Computed values

DFT-HSE06 run on CuZnLi2Fr2Po4 (C222, no. 21) finished: cell volume V = 680.6 Å³, number of atoms in the cell = 20
r2SCAN+rVV10 run on AgMg2AlSe4 (Pmn21) finished: volume of the conventional unit cell = 403.7 Å³, number of atoms in the cell = 16
DFT (LDA) run on Si-III finished: cell volume (16 atoms) = 282.5 Å³
DFT-PBE run on Nb3CN2 (Amm2, no. 38) finished: cell volume V (Z = 2) = 141.3 Å³, volume per atom = 11.78 Å³
MACE-MPA-0 (machine-learned potential) run on Pt2IrRh (F222, no. 22) finished: unit-cell volume = 237.3 Å³, number of formula units Z = 4
DFT-r2SCAN run on BaCa3S4 (P4/mmm) finished: volume of the conventional unit cell = 208.7 Å³, number of atoms in the cell = 8
TPSS run on Zr2AuZn (P4/mmm) finished: cell volume V = 75.26 Å³, number of formula units Z = 1
r2SCAN+rVV10 run on TlLa3O (Pm-3m, no. 221) finished: conventional cell volume = 129.2 Å³, number of atoms in the cell = 5